Computed values

We ran r2SCAN on In3Te2 (space group R-3m) and found that its unit cell volume (hexagonal axes, Z = 3) is 464.2 Å³.
When Y2O2Te (space group I4/mmm) is calculated with r2SCAN, the unit cell volume is 191.9 Å³ and the number of atoms in the cell is 10.
When AlN (space group F-43m) is calculated with PET-OMAD-S (machine-learned potential), the unit cell volume is 83.96 Å³, the number of formula units Z is 4 and the volume per atom is 10.49 Å³.
When MgZn2In2O6 (space group R3m) is calculated with MACE-MPA-0 (machine-learned potential), the unit cell volume (hexagonal axes) is 437.7 Å³ and the number of atoms in the cell is 33.
When Ni3PdAg (space group C2/c) is calculated with r²SCAN+rVV10, the unit cell volume (Z = 4) is 255.0 Å³.
We ran PBE on Fe2CoNi (space group P4/mmm) and found that its unit cell volume (Z = 1) is 46.06 Å³ and its volume per atom is 11.52 Å³.
We ran revTPSS on La2Ru3Al (space group R-3m) and found that its unit cell volume (hexagonal axes) is 335.7 Å³ and its number of atoms in the cell is 18.
When KZnSb (space group P-6m2) is calculated with PBEsol, the unit cell volume (3 atoms) is 92.57 Å³.
When Nb4ZnAlC2 (space group P-6m2) is calculated with r2SCAN, the unit cell volume is 116.8 Å³ and the number of formula units Z is 1.
When Sc12Ni6Al (space group Im-3) is calculated with r²SCAN+rVV10, the unit cell volume (Z = 2) is 717.4 Å³.
We ran r2SCAN on Nb3Ti2Mo (space group Amm2) and found that its unit cell volume (12 atoms) is 206.5 Å³.
We ran SevenNet-0 (machine-learned potential) on ordered Sn0.5Ge0.5 (space group P63/mmc) and found that its unit cell volume (4 atoms) is 101.7 Å³.